DFT results

In the lab, Ga2Se3 (Cc) shows a linear thermal expansion coefficient of 8.9 10⁻⁶/K (monoclinic). Calculations on β-Ga2Se3 with r²SCAN yield a mean linear thermal expansion at 300 K of 10.0 ppm/K, a mean linear thermal expansion from 300 to 1000 K of 10.5 ppm/K, a fully quasi harmonic thermal expansion at 300 K of 10.4 ppm/K, a mean Gruneisen parameter at 300 K of 0.66, a thermal pressure at 300 K of 1.0 MPa/K and a zero point swelling of 0.36 % of volume.
In the lab, Mo2C (β, P63/mmc) shows a linear thermal expansion coefficient of 7.8 10⁻⁶/K (mean coefficient). With r²SCAN, we obtain for Mo2C (molybdenum carbide) [P-31m] a mean linear thermal expansion at 300 K of 5.6 ppm/K, a mean linear thermal expansion from 300 to 1000 K of 6.5 ppm/K, a fully quasi harmonic thermal expansion at 300 K of 5.7 ppm/K, an electrons part of thermal expansion of 0.1 ppm/K, a mean Gruneisen parameter at 300 K of 1.89 and a thermal pressure at 300 K of 5.1 MPa/K.
With r²SCAN, we obtain for TiAl3 intermetallic [I4/mmm] a mean linear thermal expansion at 300 K of 10.3 ppm/K, a mean linear thermal expansion from 300 to 1000 K of 11.5 ppm/K, a fully quasi harmonic thermal expansion at 300 K of 10.8 ppm/K, an electrons part of thermal expansion of 0.1 ppm/K, a mean Gruneisen parameter at 300 K of 1.50 and a thermal pressure at 300 K of 3.5 MPa/K.